First-principles data

When KNaSe [#216] is calculated with DFT-r2SCAN, the unit cell volume is 388.2 Å³ and the number of atoms in the cell is 12.
We ran DFT-PBEsol on HfZr$_3$TiN$_5$ [#8] and found that its unit cell volume is 225.1 Å³ and its number of atoms in the cell is 20.
We ran DFT-r2SCAN on Cd2SeTe [P4/nmm] and found that its unit cell volume is 206.0 Å³ and its number of atoms in the cell is 8.
We ran MACE-MPA-0 (machine-learned potential) on tetragonal MoO$_2$ and found that its unit cell volume (Z = 2) is 73.19 Å³.
When PaTiN$_3$ [#62] is calculated with DFT-r2SCAN, the unit cell volume (Z = 4) is 235.8 Å³ and the volume per atom is 11.79 Å³.
We ran MS1 on ZnAl$_2$SiN$_4$ [#6] and found that its unit cell volume is 83.59 Å³ and its number of formula units Z is 1.
We ran DFT-PBE on ZrSi$_3$C$_2$Ge$_2$ [#156] and found that its unit cell volume (Z = 1) is 122.6 Å³ and its volume per atom is 15.33 Å³.
We ran PET-OMat-S (machine-learned potential) on tetragonal Ba1 Ga2 Ni1 Rh1 [#119] and found that its unit cell volume is 210.3 Å³ and its number of atoms in the cell is 10.
We ran r²SCAN+rVV10 on C8H24O4P2S [P42/nmc] and found that its unit cell volume (Z = 2) is 636.5 Å³ and its volume per atom is 8.160 Å³.
We ran DFT-r2SCAN on trigonal N1 Na1 O2 Sc2 [#164] and found that its unit cell volume is 69.42 Å³ and its number of formula units Z is 1.
When Cd$_2$Ge$_3$ [#12] is calculated with DFT-r2SCAN, the unit cell volume is 208.6 Å³ and the number of formula units Z is 2.
When MgSiN$_2$ [#156] is calculated with PET-OMat-S (machine-learned potential), the unit cell volume (4 atoms) is 44.39 Å³.